DFT results

With PBEsol, we obtain for V₄W₃Mn (P4/mmm) a unit cell volume of 108.4 Å³ and a number of formula units Z of 1. Calculations on antifluorite K2O (Fm-3m) with SevenNet-0 (machine-learned potential) yield a unit cell volume (Z = 4) of 270.9 Å³. Calculations on YbBiO₄ (Fddd) with r2SCAN yield a unit cell volume of 597.1 Å³, a number of formula units Z of 8 and a volume per atom of 12.44 Å³. Calculations on K2WBr6 (Fm-3m) with PBE yield a unit cell volume (Z = 4) of 1177 Å³.